B3LYP predicts that FeSi-type OsSi (P213) has a unit-cell volume (8 atoms) of 112.3 Å³.
GGA-PBEsol gives SrInSn (P63/mmc) a unit-cell volume of 364.4 Å³ and a number of atoms in the cell of 12.